Calculated properties

Q: What does hybrid DFT (HSE06) give for Mg4In2AsPN8 in Pm?
A: The ⟨d<sub>NN</sub>⟩ (Mg site, 4-fold coordination) is 2.073 Å.